First-principles data

compound	symmetry	case	functional	remark	result	experiment
rhombohedral LaAg3Se3	No. 148	-	HSE06	-	computed least direct gap 1.83 eV; computed band gap with spin-orbit coupling 1.74 eV	-
Ba2Eu2BiSbO	I4mm	-	HSE06	-	computed least direct gap 0.30 eV	-
trigonal NaLiTcBr6	No. 163	-	HSE06	-	computed least direct gap 2.69 eV	-
CsGaSnS4	P21/m	-	HSE06	-	computed least direct gap 2.92 eV; computed band gap with spin-orbit coupling 2.92 eV; computed least direct gap with spin-orbit coupling 2.92 eV	CsGaSnS4 (α, orthorhombic): band gap = 3.07 eV; CsGaSnS4 (β, cubic, Pa-3): band gap = 2.75 eV
hexagonal YAuO2	No. 194	-	HSE06	-	computed least direct gap 3.65 eV	-
orthorhombic ScSbTe3	No. 70	-	r2SCAN+rVV10	-	computed least direct gap 0.42 eV	-
monoclinic Rb2WBr4Cl2	No. 12	-	HSE06	-	computed least direct gap 1.30 eV	-
monoclinic MgNb2Rh3Sb3	No. 9	-	HSE06	-	computed least direct gap 1.38 eV; computed band gap with spin-orbit coupling 1.32 eV; computed least direct gap with spin-orbit coupling 1.37 eV	-
tetragonal CsRbIn2Te4	No. 125	-	HSE06	-	computed least direct gap 1.87 eV; computed band gap with spin-orbit coupling 1.57 eV	-
monoclinic Na2SnIr2S6	No. 12	-	HSE06	-	computed least direct gap 2.81 eV; computed band gap with spin-orbit coupling 2.61 eV; computed least direct gap with spin-orbit coupling 2.71 eV	-
orthorhombic Fr5IBr4	No. 71	-	HSE06	-	computed least direct gap 4.50 eV; computed band gap with spin-orbit coupling 4.23 eV; computed least direct gap with spin-orbit coupling 4.27 eV	-
monoclinic C16H16I2O14Zn2	No. 5	-	HSE06	-	computed least direct gap 4.27 eV; computed band gap with spin-orbit coupling 4.15 eV; computed least direct gap with spin-orbit coupling 4.18 eV	-
Ga2Te3	P21/c	-	HSE06	-	computed least direct gap 1.62 eV; computed band gap with spin-orbit coupling 1.41 eV; computed least direct gap with spin-orbit coupling 1.45 eV	Ga2Te3 (F-43m): band gap = 1.1 eV (298 K)
RbTbCdTe3	Cmcm	-	HSE06	4f levels left out	computed least direct gap 2.22 eV; computed band gap with spin-orbit coupling 1.92 eV; computed least direct gap with spin-orbit coupling 1.98 eV	-
CaMgGe	P4/nmm	-	HSE06	-	computed least direct gap 0.55 eV; computed band gap with spin-orbit coupling 0.44 eV	-
monoclinic AgBiF5	No. 15	-	HSE06	-	computed least direct gap 2.23 eV; computed band gap with spin-orbit coupling 2.13 eV	-
orthorhombic Y2FeSbO7	No. 74	-	HSE06	-	computed least direct gap 3.60 eV; computed band gap with spin-orbit coupling 3.40 eV	-
nitromagnesite (Mg(NO3)2·6H2O)	-	-	HSE06	-	computed least direct gap 5.74 eV; computed band gap with spin-orbit coupling 5.69 eV	-
Co2NbSe3	P21/m	-	HSE06	-	computed least direct gap 0.18 eV	-
monoclinic Na3Ce2YSe6	No. 12	-	r2SCAN+rVV10	-	computed least direct gap 0.94 eV	-
monoclinic lithium trihydrogen selenite (Li(H2SeO3)(HSeO3))	No. 7	on the r2SCAN structure	CAM-B3LYP	-	computed least direct gap 9.14 eV	optical gap = 4.9 eV (single crystal, 298 K, approximate value, optical absorption edge)
Tl2CeNpO6	Fm-3m	-	HSE06	-	computed least direct gap 2.53 eV	-
monoclinic Ag2MgF8	No. 14	-	HSE06	-	computed least direct gap 3.56 eV	-
monoclinic C11H16Ag4I4N4	No. 13	-	r2SCAN+rVV10	-	computed least direct gap 2.84 eV; computed band gap with spin-orbit coupling 2.70 eV	-